{"formula": "β-B₅LaO₉", "xc": "r2SCAN + SOC", "VB spin splitting [meV]": 0.00, "spin-splitting coefficient α_VB [eV Å]": 0.00, "conduction-band spin splitting Δ_c [meV]": 0.00, "spin-splitting coefficient α for conduction electrons [eV Å]": 0.00}
{"formula": "RbLaF4", "sg": "Pnma", "xc": "r2SCAN + SOC", "VB spin splitting [meV]": 0.00, "spin-splitting coefficient α_VB [eV Å]": 0.00, "conduction-band spin splitting Δ_c [meV]": 0.00, "spin-splitting coefficient α for conduction electrons [eV Å]": 0.00}
{"formula": "Br₆CsGeSc", "sg": "No. 149", "xc": "r2SCAN + SOC", "VB spin splitting [meV]": 72, "conduction-band spin splitting Δ_c [meV]": 19}
{"formula": "CdH₃I₃S", "sg": "No. 6", "xc": "r2SCAN + SOC", "VB spin splitting [meV]": 0.00, "conduction-band spin splitting Δ_c [meV]": 10, "spin-splitting coefficient α for conduction electrons [eV Å]": 0.37}